Ca2SnON2 [#164]; r2SCAN+rVV10; magnetic moment: 0.00 μB per atom
GeP7 [#14]; r2SCAN + SOC (remark: The undoped crystal's own electrons and holes change the coefficient by 10 μV/K or more up to 10¹⁹ per cm³ at 900 K, and the second set's often at heavier doping and lower temperature too. Those values hang on the gap, and on giving electrons and holes the same relaxation time. r2SCAN usually makes a gap too narrow. HSE06 gives these bands a gap of 1.12 eV); intrinsic electron or hole concentration at 600 K: 5.8e+16 cm⁻³; intrinsic electron or hole concentration at 900 K: 1.4e+18 cm⁻³
TlKIn2O2 [#8], lattice parameters set to CsKIn2O2 values; HSE06 hybrid DFT; computed electronic band gap: 0.40 eV
(10-14)-oriented Co10Ge3O16 surface [#166]; r2SCAN meta-GGA (remark: may be polar); surface formation energy: 1.08 J/m^2
(10-1)-oriented Hf5NbC6 surface [#12], Hf5NbC6 termination above Hf5NbC6; r2SCAN meta-GGA; E_vac − E_F: 3.76 eV
β-MnO2 [P42/mnm], -0.75% biaxial strain in the (001) plane; HSE06 hybrid DFT; computed electronic band gap: 1.89 eV [experiment: unstrained MnO2 (β, P42/mnm): band gap = 0.26 eV]
Sr2ZnPtO6 [#87]; r2SCAN meta-GGA; free-carrier plasma frequency: 1.56 eV; v_F,rms: 1.69 ×10⁵ m/s; ρ·λ: 37.8 ×10⁻¹⁶ Ω m²; smallest intraband plasma frequency: 1.56 eV; maximum plasma frequency: 1.58 eV; electrical resistivity times electron mean free path (ρ·λ) for transport along the best axis: 36.7 ×10⁻¹⁶ Ω m²
tetragonal Zn2TiO4; GW (G0W0@r2SCAN); computed direct gap E_g^dir: 4.57 eV; quasiparticle residue at the top of the valence band: 0.76; quasiparticle weight at the conduction band minimum: 0.75; computed band gap with SOC: 4.56 eV; computed direct band gap with SOC: 4.56 eV [experiment: Zn2TiO4 (cubic inverse spinel, Fd-3m): optical gap = 3.44 eV (direct Tauc plot, phase assigned within multiphase powder, diffuse reflectance Tauc plot), optical gap = 3.56 eV (direct Tauc plot, phase assigned within multiphase powder, diffuse reflectance Tauc plot)]
YScPt4Si2 [#38]; r2SCAN meta-GGA (remark: metallic, and in good metals electrons carry most of the heat); Pugh's ratio B/G: 2.38; longitudinal wave speed c_L: 4.77 km/s; S-wave velocity V_S: 2.48 km/s; Debye sound velocity v_D: 2.77 km/s; Debye temperature T_D: 324 K; lower limit of lattice thermal conductivity: 0.83 W/mK
Ca2Zn(PO4)2·2H2O [#2]; r2SCAN meta-GGA; conduction-band density-of-states effective mass: 0.48 m_0; electron effective density of states (Nc) at 300 K: 8.4e+18 cm⁻³; energy offset of the second conduction band from the first: 1.47 eV; hole eff. mass: 2.6 m_0; DOS effective mass m*_DOS (holes): 2.7 m_0; hole effective density of states (Nv) at 300 K: 1.1e+20 cm⁻³
Ba3FeO4 [#167]; HSE06 hybrid DFT; computed direct gap E_g^dir: 3.33 eV
C10H10N2 [#4]; r2SCAN + SOC; VB spin splitting: 0.00 meV; CB spin splitting: 0.00 meV